molybdenum dinitride (MoN$_2$) [P-6m2], at 5 GPa
functional: PET-MAD-S 1.6 (machine-learned potential)
mean κ$_{lat}$ (T = 300 K): 214.9 W/(m·K)
κ$_{lat}$ ⊥ c at room temperature: 209.8 W/(m·K)
κ$_L$,c(300 K): 225.2 W/(m·K)
lattice thermal conductivity (κ$_{xx}$ + κ$_{yy}$ + κ$_{zz}$)/3 at room temperature with one isotope per element: 298.6 W/(m·K)

Cl$_5$NaNp [C2/c]
functional: r²SCAN+rVV10
enthalpy of formation: -2.1 eV atom⁻¹

La2NiPN [P21/m]
functional: r2SCAN meta-GGA
volume-normalised absorption cross-section of a small spherical particle in water over 400–700 nm: 14 μm²/μm³
volume-normalised absorption cross-section of a small spherical particle in water over 700–1350 nm: 5.0 μm²/μm³

NdMoO4Br [P-1], Br on O's site, site 2i at 0.19 0.43 0.7
functional: r²SCAN with HSE06 band edges
remark: further charges may be stable
no-phonon line energy for hole trapping by the defect in charge state 0: 1.65 eV
lattice relaxation energy for hole capture by the 0 charge state: 0.88 eV
⟨ħω⟩ (h⁺ capture, initial q = 0): 66 meV
classical barrier for nonradiative hole capture in charge state 0: 0.17 eV
PL peak position for radiative hole capture by the 0 charge state: 0.78 eV
PL band width W(300 K) for hole capture by the 0 state: 0.61 eV